crystal	symmetry	theory	result
Ba2CrRuO6	R-3m	r²SCAN	unit cell volume (hexagonal axes, 60 atoms) 794.4 Å³
BaIr$_{2}$Sb$_{2}$	I4/mmm, tetragonal	LDA	unit cell volume 237.1 Å³; number of atoms in the cell 10